Q: What does the study of doping limits (r2SCAN, against HSE06's band edges) give for NaBa3TaO6 in R-3c?
A: The p-type pinning energy relative to the VBM is 0.81 eV and the n-type Fermi-level pinning position below the conduction band edge is 0.14 eV.